First-principles data

Q: What does r2SCAN give for the (0001) surface of Ga2CoFe4 (space group R-3m, no. 166) (thickness t = 5.8 Å)?
A: The surface energy γ is 2.04 J/m^2.

Q: What does r2SCAN+rVV10 give for Ba2YInS5 (space group Cmc21) (at 600 K)?
A: The median group velocity of heat-carrying phonons along the direction of lowest thermal conductivity is 1.6 km/s and the median heat-carrier lifetime in the least thermally conductive direction is 7.9 ps.

Q: What does r2SCAN give for Ta6CN2 (space group P-31m, no. 162)?
A: The Drude plasma frequency is 3.98 eV, the rms electron group velocity at E_F is 5.29 ×10⁵ m/s, the product of electrical resistivity ρ and carrier mean free path λ is 17.1 ×10⁻¹⁶ Ω m², the minimum plasma energy ħω_p is 3.57 eV, the ω_p,max is 4.69 eV and the product of bulk resistivity and mean free path (ρ_0λ) along the optimal axis is 12.7 ×10⁻¹⁶ Ω m².

Q: What does r2SCAN give for CaNaRb2F6 (space group Fm-3m, no. 225) (remark: without LO-TO splitting)?
A: The highest Γ-point phonon frequency is 409 cm-1.

Task: estimate the HSE06 result for ScAuS2 (space group R-3m, no. 166).
Answer: computed E_g^dir 3.120 eV

Task: estimate the r2SCAN result for EuGe2-type CaSi2 (space group P-3m1).
Answer: imaginary part of the interband dielectric function at 0.5 eV 0.01, imaginary part of the interband dielectric function at 0.75 eV 0.75, imaginary part of the interband dielectric function at 1 eV 2.7, imaginary part of the interband dielectric function at 1.25 eV 4.8, imaginary part of the interband dielectric function at 1.5 eV 6.2 and imaginary part of the interband dielectric function at 2 eV 15

Task: estimate the r2SCAN+rVV10 result for La10Ge3Se7 (space group C2/m, no. 12).
Answer: formation energy from the elements -1.97 eV atom⁻¹

Q: What does r2SCAN give for the (001) surface of GaTl2Mg5 (space group I4/mcm, no. 140)?
A: The vacuum work function is 3.77 eV.